DFT results

Crystal	Symmetry	System	Functional	m_e* (HSE06, lightest direction) [mₑ]	HSE06 electron effective mass along the heaviest direction [mₑ]	Assured conduction-band density of states effective mass at the HSE06 level [mₑ]	HSE06 Fermi surface complexity factor for electrons	Assured electron complexity factor (HSE06)	HSE06 minimum direct CB1–CB2 splitting near the CBM [eV]
Ba2(SO4)2·H2O	P31	carriers: electrons	HSE06	0.59	0.59	0.57	1	1	0.50